Al7As2Sb5 (R3m), -1% uniaxial strain along [11-20] | HSE | V/N 27.3 A^3/atom
Ca-Ni-Al compound Ca4Ni4Al (C2/m) | MACE-MPA-0 (machine-learned potential) | V/N 20.9 A^3/atom
PtAuZn6 (R-3m) | r²SCAN | V/N 14.5 A^3/atom
calcium zinc cobalt oxide (Ca3ZnCoO6) (Cc) | r²SCAN+U | V/N 12.2 A^3/atom
Cu4SiP8 (I41/a) | r²SCAN | V/N 16.3 A^3/atom
copper zinc oxide (Cu2Zn2O3) (P42/nmc) | r²SCAN | V/N 13.2 A^3/atom
nickel chromium telluride (NiCr2Te4) (Fd-3m) | r²SCAN | V/N 24.3 A^3/atom
manganese ruthenium rhodium germanide (MnRuRhGe) (F-43m), -2% biaxial strain in the (001) plane | GGA-PBEsol | V/N 13.0 A^3/atom
barium copper arsenide (BaCu6As4) (I4/mmm) | r²SCAN | V/N 17.8 A^3/atom
Sr-Zn-Al compound Sr2Zn12Al5 (R-3m) | r²SCAN | V/N 17.0 A^3/atom
rubidium potassium vanadium chloride (RbKVCl6) (C2) | r²SCAN+U+rVV10 | V/N 31.6 A^3/atom
nickel rhodium telluride (Ni2RhTe3) (P21/m) | r²SCAN+rVV10 | V/N 21.2 A^3/atom
lithium hafnium chloride (LiHf2Cl6) (P-31m) | r²SCAN | V/N 21.6 A^3/atom
gallium aluminum nitride (Ga3AlN4) (Cm) | r²SCAN | V/N 11.1 A^3/atom
Sr-Pt-Sn compound Sr3Pt7Sn2 (R-3m) | r²SCAN | V/N 20.6 A^3/atom
Ti-Pt compound TiPt4 (I4/m) | EAM (force field) | V/N 15.4 A^3/atom